First-principles data

RbSbSO4F2 (space group Pna2_1, #33) was studied in r²SCAN, where its energy harvesting figure of merit in the optimum orientation equals 0.82 GPa.